DFT results

monoclinic As5 N2 Sr12 [No. 12] / r2SCAN+rVV10 / Bader volume averaged over Sr sites: 25.2 Å^3 / Bader volume averaged over As sites: 54.1 Å^3 / Bader volume averaged over N sites: 23.7 Å^3
tetragonal N1 Sb2 Sc4 [No. 139] / r2SCAN / magnetic moment per atom: 0.18 μB per atom
tetragonal Ga3 Mn1 Sr1 [No. 119] / r2SCAN / DOS(EF): 0.24 per eV per atom
orthorhombic Ca1 Cu1 Se1 Te2 Y1 [No. 63] / r2SCAN+rVV10 shifted to the HSE06 gap / theoretical offset of the absorption onset above the band gap: 0.61 eV / optical absorption edge at 10 μm⁻¹ (direct transitions only): 2.88 eV / α_direct at λ = 589 nm: 3.1 per μm / ideal PCE at 0.5 μm absorber thickness (direct transitions only): 15.8 %
La3EuHf4O14 [R-3m] / r2SCAN / net magnetization: 0.23 T
hexagonal Co3 Cr1 [No. 194] / PBEsol+DMFT / maximum long-time d-shell magnetic moment in the paramagnetic phase: 0.246 μ_B / largest instantaneous d-shell magnetic moment: 2.044 μ_B / quasiparticle mass enhancement: 1.526
monoclinic As3 Bi1 S6(10-2) surface [No. 11], Bi-terminated, with S beneath / r2SCAN+rVV10 / theoretical surface band gap: 0.99 eV
BaMgAuAg [R3m], (11-20) surface, 9.5 Å film / r2SCAN+SOC / theoretical bandgap: 0.00 eV